Crystal; Symmetry; Case; Method; Result
Sc₃C₂; #166; -; DFT (PBEsol); frequency of the lowest Γ-point optical mode (negative values denote imaginary frequencies) 128.3 cm-1
Ga₂Cu₂ScY; #164; -; SevenNet-0 (machine-learned potential); frequency of the lowest Γ-point optical mode (negative values denote imaginary frequencies) 66.31 cm-1
Ni₂V; #139; -; PET-OMat-S (machine-learned potential); frequency of the lowest Γ-point optical mode (negative values denote imaginary frequencies) 204.9 cm-1
Zr₂Si (dizirconium silicide); #140; +1.6% equibiaxial strain in (001); r2SCAN meta-GGA; frequency of the lowest Γ-point optical mode (negative values denote imaginary frequencies) 145.9 cm-1
Mo₂ReNbSe₈; #25; +3% equibiaxial strain in (010); rVV10; frequency of the lowest Γ-point optical mode (negative values denote imaginary frequencies) 21.18 cm-1
BiNbO₄ (bismuth niobate); #60; lattice parameters set to BiVO₄ values; DFT (PBEsol); "frequency of the lowest Γ-point optical mode (negative values denote imaginary frequencies) -47.27 cm-1; orientationally averaged electronic relative permittivity ε_r,∞ 6.502; long-wavelength index of refraction (isotropic average) 2.550"
PdIrHf₂; #225; lattice parameters set to Hf₂MnPd values; PET-OMat-S (machine-learned potential); frequency of the lowest Γ-point optical mode (negative values denote imaginary frequencies) 59.46 cm-1
In₄Mn₃PdY₂; #115; -; DFT (PBEsol); frequency of the lowest Γ-point optical mode (negative values denote imaginary frequencies) 37.18 cm-1
Y₃CdN; #221; -; DFT (PBEsol); frequency of the lowest Γ-point optical mode (negative values denote imaginary frequencies) 101.1 cm-1
MgCu2SnTeSe3; Cm; -; DFT (PBEsol); frequency of the lowest Γ-point optical mode (negative values denote imaginary frequencies) 48.11 cm-1
AuCaAs; #189; -; PET-OMAD-S (machine-learned potential); frequency of the lowest Γ-point optical mode (negative values denote imaginary frequencies) 46.75 cm-1
PdSe₂Cl₆; #2; external pressure of 4 GPa; r2SCAN+D3(BJ); frequency of the lowest Γ-point optical mode (negative values denote imaginary frequencies) 47.38 cm-1
RbK3Se2; P-4m2; -; DFT (PBEsol); "frequency of the lowest Γ-point optical mode (negative values denote imaginary frequencies) 63.70 cm-1; orientationally averaged electronic relative permittivity ε_r,∞ 3.378; mean phonon thermal conductivity κ_ph at a temperature of 300 K 1.476 W/(m·K); κ_L perpendicular to c at room temperature 1.566 W/(m·K); c-axis κ_lat at room temperature 1.294 W/(m·K); mean phonon thermal conductivity κ_ph at room temperature, excluding phonon-isotope scattering 1.483 W/(m·K)"
AlLiRb₂Cl₆; #225; -; MACE-MPA-0 (machine-learned potential); frequency of the lowest Γ-point optical mode (negative values denote imaginary frequencies) 49.43 cm-1
scheelite-type barium molybdate; #88; uniaxial strain ε = +2.4% along [100]; DFT (PBEsol); "frequency of the lowest Γ-point optical mode (negative values denote imaginary frequencies) 75.92 cm-1; orientationally averaged electronic relative permittivity ε_r,∞ 3.659; long-wavelength index of refraction (isotropic average) 1.913"
ZrSe₂Br₂; #12; -3.6% (001) biaxial strain, out-of-plane dimension fixed; HSE06+D3; frequency of the lowest Γ-point optical mode (negative values denote imaginary frequencies) 61.23 cm-1